compound & symmetry & case & theory & Ni–host binding energy for a single guest atom [eV] & relaxation volume of one Ni interstitial [Å^3] & Ni-induced change in net cell magnetic moment (one atom added) [μB] \\
\hline
Al₅ScTi₂ & I4/mmm & Niᵢ & r²SCAN & 0.29 & 12.5 & 2.95 \\